r2SCAN predicts that cubic Nb₇Bi (space group No. 229) has a net magnetic moment of 0.00 μB per formula unit.
r2SCAN predicts that Li2Be11H24 (space group Cc) has a magnetic moment per formula unit of 0.00 μB.
r2SCAN predicts that orthorhombic SrCoHf₂N₄ (space group No. 63) has a net magnetic moment of 0.00 μB per formula unit.
r2SCAN predicts that triclinic BaRh₂SiS₆ (space group No. 2) has a total magnetization per formula unit of 0.00 μB.
r2SCAN predicts that Hf4MnAlB4 (space group P-6m2) (remark: the magnetic order is undecided) has a magnetic moment per formula unit of 0.00 μB.
r2SCAN predicts that orthorhombic FeRh₂H (space group No. 71) has a magnetic moment of 4.10 μB/formula unit.
r2SCAN gives La3Bi5O12 (space group I-43m) a total magnetic moment of 0.00 μB per formula unit.
r2SCAN gives rhombohedral CoRh₂ (space group No. 166) (remark: the magnetic order is undecided) a net magnetisation of 0.00 μB per formula unit.
r2SCAN+U gives orthorhombic LiMn₂BO₆ (space group No. 43) a magnetic moment of 0.00 μB/formula unit.
BLYP predicts that tetragonal VCrRu₂ (space group No. 123) (remark: another spin order may be lower) has a net moment of 2.81 μB/formula unit.
r2SCAN+rVV10 predicts that rhombohedral Ge₃As₂Se₆ (space group No. 166) has a net magnetic moment of 0.00 μB per formula unit.
r2SCAN gives NaVO3 (space group Ama2) a magnetic moment of 0.00 μB per formula unit.
r2SCAN gives rhombohedral Ag₃Mg₂O₃ (space group No. 166) a net magnetic moment of 0.00 μB/formula unit.
r2SCAN+rVV10 predicts that orthorhombic RaZrS₃ (space group No. 36) has a total spin moment of 0.00 μB/formula unit.
PBE predicts that Fe4O3F5 (space group Amm2) has a total magnetization per formula unit of 0.45 μB.
r2SCAN+U gives Cs3MnO4 (space group P21/m) (remark: the magnetic order is undecided) a total magnetic moment per formula unit of 0.00 μB.